DFT-r2SCAN predicts that Zr2MoCu (No. 225) has a 11 component of the elastic stiffness tensor in Voigt notation of 205 GPa, a 12 component of the elastic stiffness tensor in Voigt notation of 112 GPa and a 44 component of the elastic stiffness tensor in Voigt notation of 61.4 GPa.

DFT-r2SCAN predicts that LaInO (P4/nmm) has a first-step mass gain due to Al uptake of 1.7 %.

DFT (LDA) gives Re substituting for Si in Zr2Si (I4/mcm) (12.5% Re) a DOS within ~0.4 eV of EF of 0.802 states/eV per atom.

DFT-r2SCAN predicts that RbCdRhF6 (Imma) has a mh* (∥ a) of 1.8 m_e and a hole effective mass along b of 36 m_e.

HSE06 with spin-orbit coupling where it matters, averaged at 300 K, over all directions predicts that MgAl2GeSe2 (No. 119) has an avg. mh* at the HSE06 level of 0.48 m_e.

MGGAC gives CaYSe2 (No. 227) a DOS within ~0.4 eV of EF of 0.351 states/eV per atom.

DFT-r2SCAN gives FeCo6Ga (No. 187) a principal component of the electric field gradient at the iron site of 0.09 ×10²¹ V/m², a ηQ(Fe) of 0.00, a principal component of the electric field gradient at the gallium site of -0.13 ×10²¹ V/m², a ηQ(Ga) of 0.00, an absolute value of the nuclear quadrupole coupling constant of gallium of 0.540 MHz and a position of the highest-frequency peak in the gallium NQR spectrum of 0.270 MHz.

r2SCAN+U+rVV10 predicts that CrV2Cl6 (No. 2) has a nearest-neighbour Cr–Cl distance of 2.38 angstrom and a nearest-neighbour V–Cl distance of 2.48 angstrom.

r2SCAN+rVV10 with HSE06 band edges predicts that P4/nmm PrOI(001) on top of Pm-3m SrTiO3(100) (remark: 4f levels left out) has a valence band offset ΔEv (positive if lower in SrTiO3) of -0.189 eV and a conduction band offset ΔEc (positive if lower in SrTiO3) of 0.796 eV.

r2SCAN+rVV10 predicts that Al0.61Zr0.31Hf0.08O1.695 glass (remark: a learned potential made the glass) has a density (d) of 4.662 g/cc, a Young's modulus E of 145 GPa, a mean coordination of the cations of 5.36, a mean bond length of 1.961 angstrom and a formation energy E_f of -3.41 eV/atom.

r2SCAN+rVV10 predicts that Rb2Ga2As2O (C2/m) has a me* of 0.30 m_e.

DFT-r2SCAN predicts that Sr2LaPd2 (No. 127) has a reflectance dip wavelength of 440 nm and a reflectivity at the dip wavelength of 42 %.

r2SCAN+rVV10 gives P6_3/mmc BN(0001) grown on Fd-3m Si(111), lattice match 2 a shortest interatomic distance across the interface of 2.97 angstrom.

DFT-r2SCAN gives Bi3SiO7 (No. 173) a ħω_p of 0.67 eV, an rms band velocity at the Fermi level of 1.12 ×10⁵ m/s, a ρλ of 136 ×10⁻¹⁶ Ω m², a lowest free-carrier plasma energy of 0.44 eV, a largest principal value of ωp of 0.76 eV and a ρλ product along the best axis of 115 ×10⁻¹⁶ Ω m².

r2SCAN with HSE06 band edges predicts that Dy incorporated on the Cd sublattice in Cd3SiO5 (No. 129) (crystallographic site 4d, (x, y, z) = (0, 0, 0)) (remark: further charges may be stable; 4f levels left out) has a (+/0) donor level above the valence band of 2.50 eV and a (+/0) donor level below the conduction band of 0.02 eV.

r2SCAN+rVV10 with HSE06 band edges predicts that P4_2/mnm FeF2(101) on top of P6_3/mmc BaNiO3(10-10) has a valence band offset ΔEv (positive if lower in BaNiO3) of 0.708 eV and a conduction band offset ΔEc (positive if lower in BaNiO3) of 1.22 eV.

DFT-r2SCAN gives a neutral O vacancy in Zn2VO4 (Imma) (O-rich) a formation enthalpy of 4.1 eV.

mBJ gives MnGaNO (Pca21) (remark: not the ground state) a hole effective mass mh* harmonically averaged over directions of 1.191 m_e and a largest local spin magnetic moment μ_spin of 4.408 μ_B.

r2SCAN+U predicts that AgFe(CO3)2 (No. 148) (calculated at 300 K) has an intragranular κ_lat along the a axis (grain size 100 nm) of 3.4 W/(m·K), an intragrain lattice thermal conductivity along b for a grain size of 100 nm of 3.4 W/(m·K) and an intragrain lattice thermal conductivity along c for a grain size of 100 nm of 1.3 W/(m·K).

DFT-r2SCAN gives Ti3B4 (No. 71) a CIELAB lightness L* of 74, a CIELAB a* of 2, a colour coordinate b* of -3 and a C* (CIELAB color) of 3.

DFT-PBEsol predicts that Cr3GaTiSe8 (No. 160) (moments aligned in the same direction) has a cell parameter a of 7.296 angstrom, a length of lattice vector c of 17.58 angstrom, a theoretical density of 5.566 g/cc and an average distance from each atom to its closest neighbor of 2.431 angstrom.

DFT-r2SCAN gives Cr3Ge (No. 123) an atomic volume of 14 Å3/atom.

r2SCAN+U gives Bi2FeTiO6 (No. 1) a principal component of the electric field gradient at the iron site of 15.6 ×10²¹ V/m², a ηQ(Fe) of 0.35, a principal component of the electric field gradient at the titanium site of 2.63 ×10²¹ V/m², a ηQ(Ti) of 0.21, an absolute value of the nuclear quadrupole coupling constant of titanium of 15.7 MHz and a position of the highest-frequency peak in the titanium NQR spectrum of 3.36 MHz.

DFT-HSE06 gives TlBiSe2 (R-3m) a calculated minimum vertical gap between the valence and conduction bands of 0.50 eV.

DFT-r2SCAN predicts that SrPdPt2Si2 (No. 164) has a bare conduction-electron plasma energy Ep of 5.76 eV, a lowest principal unscreened plasma frequency of 1.35 eV, a lowest bulk plasmon energy of 14.79 eV, a −Re(ε)/Im(ε) at a wavelength of 633 nm of 0.29 and a solar energy absorption of an opaque layer of 37 %.

DFT-r2SCAN gives CaAg12 (No. 139) a width of the hyperbolic region of 0.00 eV and a ⟨ε2^inter⟩ (800–2500 nm) of 33.

r2SCAN + spin-orbit coupling predicts that Ag2Ga2Se3S (No. 5) (remark: The undoped crystal's own electrons and holes change the coefficient by 10 μV/K or more up to 10¹⁸ per cm³ at 900 K, and the second set's often at heavier doping and lower temperature too. Those values hang on the gap, and on giving electrons and holes the same relaxation time. r2SCAN usually makes a gap too narrow. HSE06 gives these bands a gap of 1.61 eV) has an intrinsic thermopower along the most conductive direction at 600 K of -633 μV/K, an intrinsic thermopower along the most conductive direction at 900 K of -485 μV/K, an intrinsic thermopower along the second most conductive direction at 600 K of -681 μV/K, an intrinsic thermopower along the second most conductive direction at 900 K of -452 μV/K, a S (undoped, third-best conducting axis, 600 K) of -666 μV/K and a S (undoped, third-best conducting axis, 900 K) of -460 μV/K.

r2SCAN+D4 gives PSF3 (No. 31) (pressurized to 0.5 GPa) an atomic volume of 17 Å3/atom.

DFT-r2SCAN predicts that PtSeCl (No. 131) has an imaginary part of the interband dielectric function at 0.5 eV of 2.5, an imaginary part of the interband dielectric function at 0.75 eV of 0.68, an imaginary part of the interband dielectric function at 1 eV of 0.54, an imaginary part of the interband dielectric function at 1.25 eV of 0.38, an imaginary part of the interband dielectric function at 1.5 eV of 0.26 and an imaginary part of the interband dielectric function at 2 eV of 0.32.

DFT-r2SCAN gives ScTaSi2O8 (I-4m2) a dimensionless Fröhlich coupling strength for electrons of 3.73, an electron polaron binding energy of 324 meV, a hole Fröhlich coupling constant of 3.84, a hole polaron binding energy of 334 meV and an effective longitudinal optical phonon frequency of 82 meV.

DFT-r2SCAN gives CsCO2F (P21/m) a modulus of elasticity in shear of 4 GPa and an elastic modulus of 10 GPa.

r2SCAN+U predicts that CeNiV2O8 (P-3m1) has an energy above the convex hull of 117 meV/atom and a theoretical density of 4.27 g/cc.